[r2SCAN] Na₃RhSi (sodium rhodium silicide) in P4/mmm, no. 123: unit cell volume (Z = 4) = 531.8 Å³
[PBE] Li₆NBr₃ in I4/m, no. 87: cell volume = 360.1 Å³, number of formula units Z = 2